DFT results

Calculations on AlMgRbCl6 (space group P-31c) with r2SCAN+rVV10 yield a nearest-neighbour bond length d(Al–Cl) of 2.33 Å, a nearest-neighbour bond length d(Mg–Cl) of 2.49 Å and a nearest-neighbour bond length d(Rb–Cl) of 3.23 Å. With r2SCAN, we obtain for NiCaPN (space group P4/nmm) an imaginary part of the interband dielectric function at 0.5 eV of 26, an imaginary part of the interband dielectric function at 0.75 eV of 6.4, an imaginary part of the interband dielectric function at 1 eV of 3.6, an imaginary part of the interband dielectric function at 1.25 eV of 3.0, an imaginary part of the interband dielectric function at 1.5 eV of 2.4 and an imaginary part of the interband dielectric function at 2 eV of 1.5. With r2SCAN+U shifted to the HSE06 gap, we obtain for Mn3CaO5 (space group P21/m) a refractive index for 589 nm light polarised parallel to the b-axis of 1.24, a refractive index at 589 nm at 27° to the c axis of 1.85 and a n (λ = 589 nm, E at 43° to a) of 2.64. With r2SCAN, we obtain for GdRb3Si2O7 (space group P63/mmc) an effective mass of electrons of 0.56 m₀. Calculations on the (131) surface of Hf2Zn3 (space group Cmcm) with r2SCAN yield a specific surface energy of 1.67 J/m^2. With HSE06, we obtain for the V_Al defect in a-Al2HfO5 (remark: this method missed its lab check; a learned potential made the glass; only 3 of 6 sites gave a value) a spread (1σ) across sites of the vertical defect level above E_v for charge -3 to -2 of 0.19 eV. With r2SCAN, we obtain for Sn12Au6Ge (space group R-3) an electronic density of states N(E_F) with SO coupling of 0.33 per eV per atom. With PBEsol, we obtain for K2HSBr (space group P21/m) a ΔE_f of -1.22 eV/atom. With r2SCAN+U, we obtain for Mn3Ta2O8 (space group I41/a) a maximum atomic magnetic moment μ_max of 4.30 Bohr magnetons, a saturation magnetic polarisation J_s of 0.00 T and a ferromagnetic stabilization energy relative to the lowest competing magnetic order of -20 meV per magnetic atom. Calculations on Ga8Se5S3 (space group P3m1) (at 1 GPa) with MACE-MPA-0+D3(BJ) (machine-learned potential) yield a mean atomic volume of 23.3 Å³ per atom. Calculations on Ga2Zn2Pt2Ag (space group R-3m) with r2SCAN yield a ΔE_f of -0.44 eV/atom. Calculations on AgIn3P2Se2 (space group P-4m2) with r2SCAN yield a wavenumber of the lowest-lying optical phonon at the Brillouin zone centre (negative if imaginary) of 27.77 cm-1. With r2SCAN, we obtain for TiNpCuS4 (space group Imma) a nearest-neighbour bond length d(Cu–S) of 2.31 Å, a nearest-neighbour bond length d(Ti–S) of 2.45 Å and a nearest-neighbour bond length d(Np–S) of 2.70 Å. Calculations on Mg4FeHf (space group F-43m) with PBEsol (remark: not the ground state) yield a density of states within about 0.2 eV of the Fermi energy of 0.674 states/eV per atom, a spin polarization near the Fermi level of -1.97 % and a largest local magnetic moment (spin contribution) of 2.609 Bohr magnetons. Calculations on IrNi3 (space group I4/mmm) with r2SCAN yield a bare plasma frequency ω_pl of 5.24 eV, a r.m.s. Fermi speed of 3.26 ×10⁵ m/s, a bulk resistivity × electron mean free path of 6.83 ×10⁻¹⁶ Ω m², an ω_p,min of 4.01 eV, a highest plasma frequency ω_p in any direction of 5.76 eV and a ρλ along the most favorable axis of 5.90 ×10⁻¹⁶ Ω m². Calculations on TiW4TaN6 (space group P-6m2) with PBEsol+DMFT yield a largest persistent d-electron local moment in the paramagnet of 0.054 Bohr magnetons, a highest instantaneous on-site magnetic moment of the d electrons of 1.446 Bohr magnetons and a m*/m_band of 1.017. With r2SCAN, we obtain for the (10-12) surface of Y2CS (space group P63/mmc) a specific surface energy of 1.34 J/m^2. Calculations on Ag2AsTeS4 (space group P1) with r2SCAN+rVV10 yield a number of 4d electrons per silver atom in filled states of 9.7, a normalized first moment of the occupied Ag 4d projected density of states about E_F of -3.89 eV, a number of 4s electrons per arsenic atom in filled states of 1.8, a normalized first moment of the occupied As 4s projected density of states about E_F of -10.81 eV, a number of 4p electrons per arsenic atom in filled states of 2.8 and a number of 5s electrons per tellurium atom in filled states of 1.8. Calculations on PtFeGe2 (space group Pmc21) (double counting: fixed, bands: pbesol, kelvin: 600) with PBEsol+DMFT at 600 K with a fixed double counting, paramagnetic yield an E_g (DMFT, paramagnetic) of 0.0 eV, a mass renormalisation factor within DMFT of 2.30, an electronic specific heat coefficient γ per formula unit from dynamical mean-field theory of 22.2 mJ/(mol K²), a largest screened local moment along one axis from paramagnetic DMFT of 1.00 Bohr magnetons and a largest equal-time local moment along one axis in DMFT of 1.93 Bohr magnetons. Calculations on Cu3BaCs2F12 (space group C2/m) with r2SCAN yield a computed bandgap of 0.00 eV. Calculations on Sr3SbAs (space group P21/c) with r2SCAN+rVV10 yield an electron DOS mass m_de of 0.24 m₀, a N_c at 300 K of 3e+18 cm^-3, an energy separation between the two lowest conduction bands of 0.34 eV, a hole effective mass m_p* of 1.6 m₀, a density-of-states mass m_d* for holes of 3.0 m₀ and a VB effective density of states at 300 K of 1.3e+20 cm^-3. Calculations on BaLa2Co (space group R-3m) with r2SCAN yield a ΔE_f of 0.06 eV/atom. With Eliashberg theory (on r2SCAN's linear response, with PBEsol's spin-orbit correction), we obtain for CuPt7 (space group Fm-3m) a Sommerfeld coefficient γ (r2SCAN, SOC-corrected where applicable) of 33.81 mJ/(mol K²), an anisotropic Eliashberg T_c (r2SCAN, with any spin-orbit correction) of 0.9 K, a r2SCAN electron-phonon coupling constant λ including any spin-orbit correction of 0.47, a r2SCAN superconducting transition temperature from isotropic Eliashberg theory including any spin-orbit correction of 0.6 K, a clean-limit London penetration depth (r2SCAN, with any spin-orbit correction) of 39 nm and a coherence length ξ of the defect-free superconductor from r2SCAN, with any correction for spin-orbit interaction of 604 nm. Calculations on CoFe3P4O16 (space group Pm) with r2SCAN+U yield a mean free path at which the normalized cumulative κ_ph reaches 0.5 at 300 K in r²SCAN+U BTE calculations of 43.3 nm, a Γ_4ph/Γ_total of heat-carrying phonons at 300 K (r2SCAN+U, BTE) of 4.0 % and a relative increase in r²SCAN+U κ_ph at T = 300 K with isotope scattering switched off of 0.1 %. Calculations on the cubic Au (111)/monoclinic MgWO4 (010) contact with r2SCAN+rVV10 with HSE06 band edges (remark: this method failed a lab check: a barrier's change between two metals on one substrate) yield a barrier height Φ_Bn of 1.76 eV and a barrier height Φ_Bp of 3.05 eV. Calculations on ZnPtMg2 (space group I-4m2) with r2SCAN yield an imaginary part of the interband dielectric function at 3 eV of 12 and an imaginary part of the interband dielectric function at 5 eV of 5.8. Calculations on the (11-20) surface plane of Sn3TiSr (space group P63/mmc) (13.8 Å film) with r2SCAN yield a specific surface energy of 0.97 J/m^2. With r2SCAN, we obtain for BaSiTeO6 (space group P312) a static dielectric constant κ of 9.4. Calculations on Se on Si's site next to Te on Si's site in diamond cubic Si (space group Fd-3m) with HSE06 (remark: shallow levels aren't counted) yield a highest stable q of 2 e and a lowest stable q of 0 e. With HSE06, we obtain for PdHf2H2 (space group I4/mmm) a computed bandgap of 0.00 eV. With r2SCAN, we obtain for Pb2CrO5 (space group C2/m) a shear modulus of 13.8 GPa, an elastic modulus of 37.2 GPa, a Poisson's ratio of 0.35, a mass per unit volume of 6.98 g/cc, a B of 39.8 GPa and a universal anisotropy index (5G_V/G_R + K_V/K_R − 6) of 6.5. Experimentally, Pb2CrO5 (C2/m) has a density of 7.073 g/cm³ (phoenicochroite, from unit cell, X-ray). Calculations on CaSbAsO6 (space group P-31c) with r2SCAN yield an effective mass of electrons of 0.45 m₀.